First-principles data

ScSeI [No. 59] by r2SCAN+rVV10 → average Sc Bader charge 1.80 e, average Se Bader charge -1.21 e, average I Bader charge -0.60 e
C18H4CuF10N2O4 [P-1] by r2SCAN+rVV10 → average Cu Bader charge 1.20 e, average C Bader charge 0.68 e, average O Bader charge -1.23 e, average N Bader charge -1.29 e, average H Bader charge 0.17 e, average F Bader charge -0.66 e
Mo3W2Ta3 [No. 71] by DFT-r2SCAN → average Ta Bader charge 0.63 e, average W Bader charge -0.27 e, average Mo Bader charge -0.45 e
Mn4VHf [No. 160] by DFT-r2SCAN → average Hf Bader charge 1.27 e, average V Bader charge 0.63 e, average Mn Bader charge -0.48 e
SnMnCa [No. 129] by DFT-r2SCAN → average Ca Bader charge 1.38 e, average Mn Bader charge 0.30 e, average Sn Bader charge -1.68 e
SnZn2Rh5B2 [No. 127] by DFT-r2SCAN → average Rh Bader charge -0.44 e, average Zn Bader charge 0.67 e, average Sn Bader charge 0.65 e, average B Bader charge 0.09 e
InAuAg4 [No. 65] by DFT-r2SCAN → average Ag Bader charge -0.01 e, average Au Bader charge -0.61 e, average In Bader charge 0.64 e
Al5Co6Sc [No. 65] by DFT-r2SCAN → average Sc Bader charge 1.44 e, average Co Bader charge -1.79 e, average Al Bader charge 1.86 e
CuIr4Ti5 [No. 123] by DFT-r2SCAN → average Ti Bader charge 1.50 e, average Ir Bader charge -1.61 e, average Cu Bader charge -1.07 e
VCrC [Fdd2] by DFT-r2SCAN → average V Bader charge 1.04 e, average Cr Bader charge 0.77 e, average C Bader charge -1.81 e
V2Ni3Pt [Pmm2] by DFT-r2SCAN → average V Bader charge 1.10 e, average Ni Bader charge -0.40 e, average Pt Bader charge -0.99 e
NiPt2 [Pnma] by DFT-r2SCAN → average Ni Bader charge 0.50 e, average Pt Bader charge -0.25 e
InZnLaTe3 [No. 11] by r2SCAN+rVV10 → average La Bader charge 1.70 e, average Zn Bader charge 0.54 e, average In Bader charge 0.58 e, average Te Bader charge -0.94 e
Mg4P6N12Te [No. 217] by DFT-r2SCAN → average Mg Bader charge 1.71 e, average P Bader charge 3.66 e, average N Bader charge -2.27 e, average Te Bader charge -1.58 e
Fe2La2O5S2 [No. 12] by DFT-r2SCAN → average La Bader charge 2.05 e, average Fe Bader charge 1.77 e, average O Bader charge -1.24 e, average S Bader charge -0.73 e
MgCo4P12O36 [P1] by r2SCAN+U → average Mg Bader charge 1.78 e, average Co Bader charge 1.75 e, average P Bader charge 3.88 e, average O Bader charge -1.54 e
Zr5ZnAs3 [P63/mcm] by DFT-r2SCAN → average Zr Bader charge 1.19 e, average Zn Bader charge -0.99 e, average As Bader charge -1.66 e
Pd3S [Cmcm] by DFT-r2SCAN → average Pd Bader charge 0.13 e, average S Bader charge -0.38 e
Ca3RhAg2 [Cmmm] by DFT-r2SCAN → average Ca Bader charge 1.31 e, average Rh Bader charge -1.73 e, average Ag Bader charge -1.10 e
Y4PS2 [No. 12] by DFT-r2SCAN → average Y Bader charge 1.44 e, average P Bader charge -2.38 e, average S Bader charge -1.70 e
CoMg4La [No. 51] by DFT-r2SCAN → average La Bader charge 0.87 e, average Mg Bader charge 0.83 e, average Co Bader charge -3.86 e
In6ZrMg [No. 123] by DFT-r2SCAN → average Mg Bader charge 1.48 e, average Zr Bader charge 1.15 e, average In Bader charge -0.44 e
UMgLi2S4 [No. 10] by DFT-r2SCAN → average Li Bader charge 0.91 e, average Mg Bader charge 1.71 e, average U Bader charge 2.09 e, average S Bader charge -1.40 e
BaZn2As2O8 [No. 148] by DFT-r2SCAN → average Ba Bader charge 1.70 e, average Zn Bader charge 1.42 e, average As Bader charge 2.77 e, average O Bader charge -1.26 e
Ni8ScLa3 [No. 160] by DFT-r2SCAN → average La Bader charge 1.11 e, average Sc Bader charge 1.48 e, average Ni Bader charge -0.60 e
V2Cr3 [I4/mmm] by DFT-r2SCAN → average V Bader charge 0.45 e, average Cr Bader charge -0.30 e
Ta2AgBa3O9 [No. 12] by DFT-r2SCAN → average Ag Bader charge 1.06 e, average Ba Bader charge 1.61 e, average Ta Bader charge 2.95 e, average O Bader charge -1.31 e
ZnAuCoNb [No. 99] by DFT-r2SCAN → average Nb Bader charge 0.94 e, average Co Bader charge -0.46 e, average Au Bader charge -0.74 e, average Zn Bader charge 0.26 e
GaCu2Ti3 [No. 123] by DFT-r2SCAN → average Ti Bader charge 1.10 e, average Cu Bader charge -1.13 e, average Ga Bader charge -1.03 e
K2N3I [No. 127] by DFT-r2SCAN → average K Bader charge 0.85 e, average N Bader charge -0.29 e, average I Bader charge -0.82 e
Sn4Bi [P21/c] by r2SCAN+rVV10 → average Sn Bader charge 0.03 e, average Bi Bader charge -0.13 e
SnCuFeTi [No. 216] by DFT-r2SCAN → average Ti Bader charge 1.22 e, average Fe Bader charge -0.53 e, average Cu Bader charge -0.47 e, average Sn Bader charge -0.22 e